DFT results

Within AM05, Pb4Cd2Se3STe2 (Cm) (remark: doubtful: it includes the strain energy of another functional's geometry) is found to have an excess enthalpy over a mechanical mixture of P3m1 Pb2CdSe2Te and P3m1 Pb2CdS2Te of 4.207 meV per atom.